Simulation summary

ZnMg3O4 (#123) by r2SCAN => F_vib(50 K) 68 meV/atom, F_vib(100 K) 68 meV/atom, F_vib(200 K) 62 meV/atom, F_vib(298 K) 49 meV/atom, F_vib(600 K) -26 meV/atom, F_vib(1000 K) -181 meV/atom
WZnAl2 (I-4m2), +2% biaxial strain in the (001) plane by PET-OMat-S (machine-learned potential) => lowest q = 0 optical phonon frequency ν_opt (minus sign if imaginary) 133.8 cm⁻¹
C16H20FeLiN (#2) by r²SCAN+rVV10 => nitrogen electric field gradient (Vzz) -10.4 ×10²¹ V/m², η of the EFG at N 0.02, magnitude of the N quadrupole coupling constant 5.13 MHz, position of the highest-frequency peak in the nitrogen NQR spectrum 3.88 MHz
Sc5GeSe5 (C2/m) by r2SCAN => germanium electric field gradient (Vzz) 2.05 ×10²¹ V/m², η of the EFG at Ge 0.26, magnitude of the Ge quadrupole coupling constant 9.74 MHz, position of the highest-frequency peak in the germanium NQR spectrum 1.61 MHz
ZnPtNiCa2 (#44) by r2SCAN => real part ε1 of the complex permittivity for 633 nm light -5.0, imaginary part of the dielectric constant at a wavelength of 633 nm 13
Ga2InAuLa (#44) by r2SCAN => density of states at the Fermi energy 0.26 per eV per atom
WRuNi2 (P4/mmm) by PBEsol => lowest q = 0 optical phonon frequency ν_opt (minus sign if imaginary) 134.4 cm⁻¹, ρph(300 K) in the ab plane 20.08 micro-ohm cm, phonon-limited resistivity along the c axis at room temperature 18.76 micro-ohm cm, e-ph coupling constant 0.313, 300 K electron mean free path 7.770 nm
Be3Os (#139) by r²SCAN with spin–orbit coupling => r2SCAN gap with SOC 0.17 eV